DFT results

We ran r2SCAN+rVV10 on HfGeAs2 (Cmcm) and found that its conventional cell volume is 1280 Å³ and its number of formula units Z is 16.